{"formula": "triclinic palladium tin antimonide (Pd2Sn8Sb)", "sg": "P1", "xc": "r²SCAN", "energy above hull [meV/atom]": 130, "cohesive energy [eV/atom]": 3.41, "states at Fermi level [per eV per atom]": 0.36, "unenhanced Sommerfeld coefficient [mJ/(mol K²)]": 9.3, "density [g/cm³]": 7.43, "formation energy with spin-orbit coupling [eV/atom]": -0.054}
{"formula": "Hf3Au5", "sg": "P4/mmm", "xc": "r²SCAN", "energy above hull [meV/atom]": 35, "cohesive energy [eV/atom]": 5.09, "states at Fermi level [per eV per atom]": 0.45, "unenhanced Sommerfeld coefficient [mJ/(mol K²)]": 8.56, "density [g/cm³]": 16.93, "formation energy with spin-orbit coupling [eV/atom]": -0.599}
{"formula": "tetragonal calcium rhodium indium arsenide (Ca2Rh5InAs2)", "sg": "P4/mbm", "xc": "r²SCAN", "energy above hull [meV/atom]": 22, "cohesive energy [eV/atom]": 4.66, "states at Fermi level [per eV per atom]": 0.29, "unenhanced Sommerfeld coefficient [mJ/(mol K²)]": 6.9, "density [g/cm³]": 8.30}
{"formula": "trigonal Zr3Te2S4", "sg": "P3m1", "xc": "r2SCAN+rVV10", "energy above hull [meV/atom]": 14, "cohesive energy [eV/atom]": 5.45, "states at Fermi level [per eV per atom]": 0.12, "unenhanced Sommerfeld coefficient [mJ/(mol K²)]": 2.61, "density [g/cm³]": 4.76, "formation energy with spin-orbit coupling [eV/atom]": -1.535}
{"formula": "monoclinic Yb4Ni6Al23 intermetallic", "sg": "C2/m", "xc": "r²SCAN", "energy above hull [meV/atom]": 0.0, "cohesive energy [eV/atom]": 4.10, "states at Fermi level [per eV per atom]": 0.31, "unenhanced Sommerfeld coefficient [mJ/(mol K²)]": 23.8, "density [g/cm³]": 5.22, "formation energy with spin-orbit coupling [eV/atom]": -0.510}
{"formula": "BaLa5Te8", "sg": "I-4", "xc": "r2SCAN+rVV10", "energy above hull [meV/atom]": 5, "cohesive energy [eV/atom]": 5.01, "states at Fermi level [per eV per atom]": 0.63, "unenhanced Sommerfeld coefficient [mJ/(mol K²)]": 20.9, "density [g/cm³]": 6.62, "formation energy with spin-orbit coupling [eV/atom]": -1.904}
{"formula": "monoclinic silver tin selenide (AgSnSe)", "sg": "P21/c", "xc": "r2SCAN+rVV10", "energy above hull [meV/atom]": 112, "cohesive energy [eV/atom]": 3.32, "states at Fermi level [per eV per atom]": 0.16, "unenhanced Sommerfeld coefficient [mJ/(mol K²)]": 1.14, "density [g/cm³]": 6.87, "formation energy with spin-orbit coupling [eV/atom]": -0.202}
{"formula": "ZrMnNi", "sg": "Imma", "xc": "r²SCAN", "energy above hull [meV/atom]": 5, "cohesive energy [eV/atom]": 4.84, "states at Fermi level [per eV per atom]": 0.73, "unenhanced Sommerfeld coefficient [mJ/(mol K²)]": 5.16, "density [g/cm³]": 7.44}
{"formula": "La7Rh4Pt", "sg": "Cm", "xc": "r²SCAN", "energy above hull [meV/atom]": 24, "cohesive energy [eV/atom]": 5.35, "states at Fermi level [per eV per atom]": 0.67, "unenhanced Sommerfeld coefficient [mJ/(mol K²)]": 19.0, "density [g/cm³]": 7.75, "formation energy with spin-orbit coupling [eV/atom]": -0.764}
{"formula": "tetragonal La5Te4S", "sg": "I4/mmm", "xc": "r2SCAN+rVV10", "energy above hull [meV/atom]": 47, "cohesive energy [eV/atom]": 5.34, "states at Fermi level [per eV per atom]": 0.58, "unenhanced Sommerfeld coefficient [mJ/(mol K²)]": 13.7, "density [g/cm³]": 6.40, "formation energy with spin-orbit coupling [eV/atom]": -1.915}
{"formula": "orthorhombic strontium lanthanum palladium germanide (Sr2LaPd4Ge4)", "sg": "Immm", "xc": "r²SCAN", "energy above hull [meV/atom]": 0.0, "cohesive energy [eV/atom]": 4.43, "states at Fermi level [per eV per atom]": 0.47, "unenhanced Sommerfeld coefficient [mJ/(mol K²)]": 12.2, "density [g/cm³]": 7.17}
{"formula": "NH4CuCl3", "sg": "P-4m2", "xc": "r²SCAN", "energy above hull [meV/atom]": 14, "cohesive energy [eV/atom]": 3.12, "states at Fermi level [per eV per atom]": 0.15, "unenhanced Sommerfeld coefficient [mJ/(mol K²)]": 3.24, "density [g/cm³]": 2.77, "experiment": "NH4CuCl3 (P21/c): density 2.42 g/cm³"}
{"formula": "monoclinic calcium hafnium ruthenium oxide (Ca2HfRuO6)", "sg": "P21/c", "xc": "r²SCAN", "energy above hull [meV/atom]": 25, "cohesive energy [eV/atom]": 6.23, "states at Fermi level [per eV per atom]": 0.08, "unenhanced Sommerfeld coefficient [mJ/(mol K²)]": 1.9, "density [g/cm³]": 6.29, "formation energy with spin-orbit coupling [eV/atom]": -2.839}
{"formula": "hexagonal LaRhPdIn intermetallic", "sg": "P-6m2", "xc": "r²SCAN", "energy above hull [meV/atom]": 34, "cohesive energy [eV/atom]": 4.73, "states at Fermi level [per eV per atom]": 0.54, "unenhanced Sommerfeld coefficient [mJ/(mol K²)]": 5.08, "density [g/cm³]": 8.91}
{"formula": "Rb2IrCl6", "sg": "Fm-3m", "xc": "r2SCAN+rVV10", "energy above hull [meV/atom]": 0.0, "cohesive energy [eV/atom]": 3.42, "states at Fermi level [per eV per atom]": 0.68, "unenhanced Sommerfeld coefficient [mJ/(mol K²)]": 14.31, "density [g/cm³]": 4.11, "formation energy with spin-orbit coupling [eV/atom]": -1.540, "experiment": "formation enthalpy -290.9 kcal/mol (298 K)"}
{"formula": "trigonal FeRhSbO6", "sg": "P-31c", "xc": "r2SCAN+U", "energy above hull [meV/atom]": 120, "states at Fermi level [per eV per atom]": 0.25, "unenhanced Sommerfeld coefficient [mJ/(mol K²)]": 5.22, "density [g/cm³]": 6.39, "formation energy with spin-orbit coupling [eV/atom]": -1.357}